Computed values

FeP₂Ta [#62] by DFT (r2SCAN) → electronic density of states N(E_F) with SO coupling 0.41 per eV per atom, SOC-corrected cohesive energy 5.36 eV per atom
GaHf₃In₂Ir₃Mg₃ [#44] by r²SCAN+rVV10 (remark: doubtful) → electron band mass 1.07 m0
Ag₇Zn₅ [#12] by DFT (r2SCAN) → Re(ε) at 633 nm -17, Im(ε) at 633 nm 9.1
MoTeS/ZrSeS heterobilayer by HSE06 with r²SCAN's spin-orbit shift → calculated E_g(ZrSeS) 1.38 eV, calculated E_g(MoTeS) 1.49 eV